DFT results

compound	symmetry	theory	remark	result
LuScMn2Ru2Si4	C222	HSE06	another spin order may be lower	total spin moment per formula unit 5.83 μB
ScPtAl2	P4/mmm	r2SCAN	the magnetic order is undecided	magnetic moment 0.00 μB/formula unit
La4O4BrCl3	P4mm	r2SCAN	-	total magnetic moment per formula unit 0.00 μB
NbFeS5	P21/m	r2SCAN+rVV10	other calculations of this phase find no net moment	magnetic moment 1.52 μB per formula unit